ZrGe2 (Cmcm, #63), (010) face
functional: r²SCAN
surface energy per unit area: 1.36 J/m²

TiGa (I4_1/amd, #141), (001) face, 14.4 Å film
functional: r²SCAN
surface energy per unit area: 1.47 J/m²

AcTlSe2 (R-3m, #166), (11-20) face, 11.3 Å film
functional: HSE06
surface energy per unit area: 0.58 J/m²

Zr3Ir2RhGa3 (P-62m, #189), (10-10) face, 18.6 Å film
functional: HSE06
remark: doubtful: it includes the strain energy of another functional's geometry
surface energy per unit area: 2.26 J/m²

LiCaAlN2 (P2_1/c, #14), (11-1) face
functional: r²SCAN
remark: may be polar
surface energy per unit area: 1.33 J/m²

half-Heusler ZrIrAs, (331) face
functional: r²SCAN
remark: may be polar
surface energy per unit area: 1.90 J/m²

Rh2PtIn (I4/mmm, #139), (100) face, 8.0 Å film
functional: HISS
remark: doubtful: it includes the strain energy of another functional's geometry
surface energy per unit area: 1.83 J/m²

TiSe (P-6m2), (20-21) surface
functional: r²SCAN
surface energy per unit area: 1.33 J/m²

ZrTa2Si2 (P4/mbm), (100) surface, 10.3 Å film
functional: MACE-MPA-0 (machine-learned potential)
surface energy per unit area: 2.28 J/m²

V3Mo2B6 (Cmmm, #65), (151) face
functional: r²SCAN
surface energy per unit area: 3.06 J/m²

Hg3SSe2 (Cc, #9), (010) face, 6.4 Å film
functional: r²SCAN
surface energy per unit area: 0.25 J/m²

Hf7ZrO16 (P-1), (-311) surface
functional: r²SCAN
surface energy per unit area: 1.45 J/m²

Nb3Re2C (P4132), (111) surface
functional: r²SCAN
surface energy per unit area: 2.76 J/m²

SrSnAs2 (C2/c, #15), (11-2) face
functional: r2SCAN+rVV10
surface energy per unit area: 0.69 J/m²

Fe3Co4Si (I4/mmm, #139), (101) face, terminated by half a plane of Si, with Co beneath
functional: r²SCAN
surface energy per unit area: 2.77 J/m²

TaW2MoP4 (P-6m2, #187), (11-20) face, 6.5 Å film
functional: r²SCAN
surface energy per unit area: 2.54 J/m²